{"formula": "CoF2", "sg": "P42/mnm", "xc": "PBE+D3", "remark": "D3 may have made this false", "unit cell volume (6 atoms) [Å³]": 70.80}